Task: estimate the HSE06 + SOC result for positive charge carriers (holes) in C2H6BiN9OS in P-1.
Answer: maximum PF/τ at 300 K 6.3 ×10¹⁰ W/(m K² s), maximum PF/τ at 600 K 10 ×10¹⁰ W/(m K² s) and maximum PF/τ at 900 K 11 ×10¹⁰ W/(m K² s)

Task: estimate the HSE06 + SOC result for positive charge carriers (holes) in SnAgLaTe3 in P21/m.
Answer: maximum PF/τ at 300 K 3.5 ×10¹⁰ W/(m K² s), maximum PF/τ at 600 K 8.7 ×10¹⁰ W/(m K² s) and maximum PF/τ at 900 K 14 ×10¹⁰ W/(m K² s)

Q: What does HSE06 + SOC give for electrons in Cd2Ge2As3P in C2?
A: The (S²σ/τ)_max at T = 600 K subject to abs(S) ≥ 100 μV/K is 2.5 ×10¹⁰ W/(m K² s).

Task: estimate the r2SCAN + SOC result for electrons in α-MoSi2 in I4/mmm (remark: The undoped crystal's own electrons and holes change the coefficient by 10 μV/K or more up to 10²¹ per cm³ at 300 K, up to 10²¹ at 600 K and up to 10²¹ at 900 K, and the second set's often at heavier doping and lower temperature too. Those values hang on the overlap, and on giving electrons and holes the same relaxation time. HSE06 gives these bands no gap).
Answer: maximum PF/τ at 300 K 0.0055 ×10¹⁰ W/(m K² s), maximum PF/τ at 600 K 0.062 ×10¹⁰ W/(m K² s) and maximum PF/τ at 900 K 0.66 ×10¹⁰ W/(m K² s)

Task: estimate the r2SCAN + SOC result for electrons in the conduction band of tritin tetroxide in P42/mbc.
Answer: maximum PF/τ at 300 K 6.2 ×10¹⁰ W/(m K² s), maximum PF/τ at 600 K 14 ×10¹⁰ W/(m K² s) and maximum PF/τ at 900 K 22 ×10¹⁰ W/(m K² s)

Task: estimate the r2SCAN + SOC result for positive charge carriers (holes) in CsSb2S4 in P-1.
Answer: maximum PF/τ at 600 K 14 ×10¹⁰ W/(m K² s) and maximum PF/τ at 900 K 18 ×10¹⁰ W/(m K² s)

Q: What does r2SCAN + SOC give for positive charge carriers (holes) in Pd3TlO4 in Fm-3m (remark: The undoped crystal's own electrons and holes change the coefficient by 10 μV/K or more up to 10¹⁸ per cm³ at 900 K, and the second set's often at heavier doping and lower temperature too. Those values hang on the gap, and on giving electrons and holes the same relaxation time. r2SCAN usually makes a gap too narrow. HSE06 gives these bands a gap of 1.96 eV)?
A: The maximum PF/τ at 300 K is 9.5 ×10¹⁰ W/(m K² s), the maximum PF/τ at 600 K is 18 ×10¹⁰ W/(m K² s) and the maximum PF/τ at 900 K is 21 ×10¹⁰ W/(m K² s).

Q: What does r2SCAN + SOC give for holes in Lu3TaO7 in C2221?
A: The maximum PF/τ at 300 K is 11 ×10¹⁰ W/(m K² s), the maximum PF/τ at 600 K is 21 ×10¹⁰ W/(m K² s) and the maximum PF/τ at 900 K is 24 ×10¹⁰ W/(m K² s).

Task: estimate the r2SCAN + SOC result for holes in NiHf2S4 in Cm (remark: The undoped crystal's own electrons and holes change the coefficient by 10 μV/K or more up to 10¹⁸ per cm³ at 300 K, up to 10¹⁹ at 600 K and up to 10²⁰ at 900 K, and the second set's often at heavier doping and lower temperature too. Those values, of which some even have their sign reversed, hang on the gap, and on giving electrons and holes the same relaxation time. r2SCAN usually makes a gap too narrow. HSE06 gives these bands a gap of 0.88 eV).
Answer: maximum PF/τ at 300 K 5.0 ×10¹⁰ W/(m K² s), maximum PF/τ at 600 K 18 ×10¹⁰ W/(m K² s) and maximum PF/τ at 900 K 32 ×10¹⁰ W/(m K² s)

Task: estimate the r2SCAN + SOC result for positive charge carriers (holes) in potassium fluoroselenite in P21/m.
Answer: maximum PF/τ at 300 K 12 ×10¹⁰ W/(m K² s), maximum PF/τ at 600 K 22 ×10¹⁰ W/(m K² s) and maximum PF/τ at 900 K 26 ×10¹⁰ W/(m K² s)

Q: What does r2SCAN + SOC give for positive charge carriers (holes) in cubic cadmium peroxide?
A: The maximum PF/τ at 300 K is 18 ×10¹⁰ W/(m K² s), the maximum PF/τ at 600 K is 60 ×10¹⁰ W/(m K² s) and the maximum PF/τ at 900 K is 99 ×10¹⁰ W/(m K² s).

Q: What does r2SCAN + SOC give for electrons in alpha-Hf2O(PO4)2 in C2/m?
A: The maximum PF/τ at 300 K is 9.4 ×10¹⁰ W/(m K² s), the maximum PF/τ at 600 K is 12 ×10¹⁰ W/(m K² s) and the maximum PF/τ at 900 K is 14 ×10¹⁰ W/(m K² s).

Task: estimate the HSE06 + SOC result for electrons in the conduction band of BiMgSr2Sb in Cmc21.
Answer: maximum PF/τ at 300 K 3.9 ×10¹⁰ W/(m K² s), maximum PF/τ at 600 K 12 ×10¹⁰ W/(m K² s) and maximum PF/τ at 900 K 22 ×10¹⁰ W/(m K² s)

Q: What does r2SCAN + SOC give for electrons in stannite Cu2HgGeS4 in I-42m (remark: The undoped crystal's own electrons and holes change the coefficient by 10 μV/K or more up to 10¹⁸ per cm³ at 600 K and up to 10¹⁹ at 900 K, and the second set's often at heavier doping and lower temperature too. Those values hang on the gap, and on giving electrons and holes the same relaxation time. r2SCAN usually makes a gap too narrow. HSE06 gives these bands a gap of 1.09 eV)?
A: The maximum PF/τ at 300 K is 1.8 ×10¹⁰ W/(m K² s), the maximum PF/τ at 600 K is 7.8 ×10¹⁰ W/(m K² s) and the maximum PF/τ at 900 K is 18 ×10¹⁰ W/(m K² s).

Q: What does r2SCAN + SOC give for electrons in the conduction band of Nb3CuO8 in P21/c (remark: The undoped crystal's own electrons and holes change the coefficient by 10 μV/K or more up to 10¹⁸ per cm³ at 600 K and up to 10²⁰ at 900 K, and the second set's often at heavier doping and lower temperature too. Those values hang on the gap, and on giving electrons and holes the same relaxation time. r2SCAN usually makes a gap too narrow. HSE06 gives these bands a gap of 1.76 eV; The electrons are so heavy that they may hop rather than move in bands, which the calculation assumes)?
A: The maximum PF/τ at 300 K is 5.9 ×10¹⁰ W/(m K² s), the maximum PF/τ at 600 K is 9.2 ×10¹⁰ W/(m K² s) and the maximum PF/τ at 900 K is 9.3 ×10¹⁰ W/(m K² s).

Task: estimate the r2SCAN + SOC result for positive charge carriers (holes) in ZnCaSrAsP in Cmc21 (remark: The undoped crystal's own electrons and holes change the coefficient by 10 μV/K or more up to 10¹⁸ per cm³ at 900 K, and the second set's often at heavier doping and lower temperature too. Those values hang on the gap, and on giving electrons and holes the same relaxation time. r2SCAN usually makes a gap too narrow. HSE06 gives these bands a gap of 1.39 eV).
Answer: maximum PF/τ at 300 K 5.2 ×10¹⁰ W/(m K² s), maximum PF/τ at 600 K 18 ×10¹⁰ W/(m K² s) and maximum PF/τ at 900 K 32 ×10¹⁰ W/(m K² s)